DFT results

Calculations on orthorhombic Cd2F2O3Se in Pnma with r²SCAN yield a distance to the next valence band of 0.00 eV.
With r²SCAN+rVV10, we obtain for orthorhombic BrI3Li4 in Pmn21 a distance to the next valence band of 0.00 eV.